DFT results

triclinic NaHf₂AsS₃ [P-1]; DFT-r2SCAN; magnetic moment: 0.00 μB per formula unit
tetragonal FeCo₄Ni₃ [P-4m2]; DFT-PBEsol (remark: doubtful; another spin order may be lower); magnetic moment per formula unit: 6.95 μB
Bi3O4Cl [C2/c]; DFT-r2SCAN; total magnetic moment per formula unit: 0.00 μB
orthorhombic BiGaO₂(CO₃) [Cmcm]; r2SCAN+rVV10; magnetic moment per formula unit: 0.00 μB
HfCr4C5 [P63/mmc]; DFT-r2SCAN; total spin moment: 0.00 μB/formula unit
AgCoP2O7 [P21]; PBE+U; net moment per formula unit: 0.00 μB
monoclinic Cu₄Cr₃NiO₈ [C2/m]; DFT-r2SCAN (remark: another spin order may be lower); magnetic moment per formula unit: 2.00 μB
cubic BiCu₇O₁₂ [Im-3]; r2SCAN+U; net moment: 0.00 μB per formula unit
tetragonal KIr₄O₈ [I4/m]; DFT-r2SCAN; net moment per formula unit: 3.00 μB
orthorhombic PtPoO₄ [Cmmm]; r2SCAN+rVV10; total magnetic moment per formula unit: 0.00 μB
spinel Y2CdS4 [Fd-3m]; DFT-HSE06; total spin moment: 0.00 μB/formula unit
monoclinic Y₂Cr₄Co₃C₃ [C2/c]; DFT-r2SCAN; net magnetic moment per formula unit: 11.05 μB
LaGaWO6 [R3]; DFT-r2SCAN; magnetic moment: 0.00 μB/formula unit
hexagonal NaAlSiO₄ [P-6]; DFT-r2SCAN; magnetic moment: 0.00 μB per formula unit
triclinic Sr₂Ru₃O₁₀ [P-1]; DFT-r2SCAN; total magnetic moment: 0.00 μB per formula unit
cubic RbMg₁₃ [Fm-3c]; DFT-r2SCAN; total spin moment: 0.00 μB/formula unit